Computed values

MoSe2 (P-6m2) was studied in r2SCAN+rVV10 and r2SCAN, where its frequency of the strongest Raman-active phonon equals 247 cm⁻¹, its % of total integrated Raman intensity in the dominant peak equals 72, its Raman scattering efficiency of the most intense mode equals 2700 ×10⁻⁹ per cm per sr, its spectrally integrated Raman efficiency (all bands) equals 3700 ×10⁻⁹ per cm per sr and its average ion-clamped dielectric constant equals 12.28. When MoSe2 (2H, P63/mmc) is measured, the electronic permittivity is 17.1 (in the basal plane, infrared reflectivity).

Within r²SCAN, a 2D form of I₄LiY (P2/m, #10) (1 monolayer) is found to have a calculated E_gap of 2.70 eV.

Li₂Sn₂Te₃ (R-3m, #166) was studied in HSE06+D3, of the electrons alone, at long wavelengths, where its optical refractive index equals 3.973 and its birefringence magnitude equals 0.771.

Within r²SCAN, C incorporated on the O sublattice complexed with a F interstitial in monoclinic O₂Zr (P2₁/c, #14) (remark: C_O–F_i(0) can rearrange into a lower defect; the host may rearrange around C_O–F_i(0); C_O–F_i(-1) can rearrange into a lower defect; the host may rearrange around C_O–F_i(-1); C_O–F_i can rearrange into a lower defect) is found to have a transition level ε(0/1-) measured from the VBM of 2.84 eV.

MgO₃Sn₂ (Pnma, #62) was studied in r²SCAN, where its pressure derivative of the band gap equals -49.3 meV/GPa, its calculated ∂E_g/∂(ln V) equals 2.32 eV, its calculated derivative of the smallest direct gap with respect to ln V equals 3.39 eV and its bulk modulus equals 46.9 GPa.

AgCl₆IrLi₂ (P-3m1, #164) was studied in PBEsol, where its formation energy from the elements equals -0.95 eV atom⁻¹.

Br₅ISe (P-1, #2) was studied in r2SCAN+rVV10, where its number of electrons in occupied 4p states per Se atom equals 3.4, its number of electrons in occupied 5p states per I atom equals 4.8, its I 5p-band center vs. VBM (occupied states) equals -1.76 eV, its number of electrons in occupied 4p states per Br atom equals 5.1 and its Br 4p-band center vs. VBM (occupied states) equals -2.42 eV.

Within HSE06+D3(BJ), AgCrFO₃ (C2/m, #12) is found to have a calculated largest energy gap near the Fermi level of 2.685 eV and a calculated HOMO-LUMO energy gap ΔE_HL of 2.685 eV.

Within r2SCAN+U shifted to the HSE06 gap, FeLiNa₃O₆Zn (C2, #5) is found to have a calculated onset energy in excess of the band gap E_g of 0.02 eV, a photon energy hν at the 10 per micron onset of direct absorption of 1.27 eV, an α_direct at λ = 589 nm of 17 per μm and an ideal solar conversion efficiency of a 0.5 micron thick PV cell without phonon-assisted absorption of 32.4 %.

C₄H₁₂CuN₁₀O₂ (P2₁/c, #14) was studied in HSE06, where its calculated E_gap equals 4.10 eV.

Within r²SCAN, O₅ReTl₃ (P2₁, #4) is found to have a shear modulus of elasticity of 8 GPa and an E of 21 GPa.

WC (11-20) with a Ta₂O₅ (100) overlayer was studied in r2SCAN+rVV10 (remark: this method missed its lab check), where its static relative permittivity of the film normal to the interface equals 28.1.

AlCTi₃ (Cmcm, #63) was studied in r²SCAN, where its interband imaginary permittivity ε″ at 3 eV equals 14 and its interband imaginary permittivity ε″ at 5 eV equals 10.

Co₂Sb₂ScTa (Pmn2₁, #31) was studied in r2SCAN shifted to the HSE06 gap, where its calculated onset energy in excess of the band gap E_g equals 0.56 eV, its photon energy hν at the 10 per micron onset of direct absorption equals 2.02 eV, its α_direct at λ = 589 nm equals 19 per μm and its ideal solar conversion efficiency of a 0.5 micron thick PV cell without phonon-assisted absorption equals 18.2 %.

Within r²SCAN, Ti4C3 (C2/m) is found to have an interband imaginary permittivity ε″ at 3 eV of 13 and an interband imaginary permittivity ε″ at 5 eV of 12.

Within SCAN+rVV10, C₄Cr₃Nb (Pm-3m, #221) (-3% equibiaxial strain in (001)) (remark: doubtful) is found to have a strain-induced change in total energy of 33.81 meV per atom and a mean in-plane normal stress in the tension-positive convention of -20.37 GPa.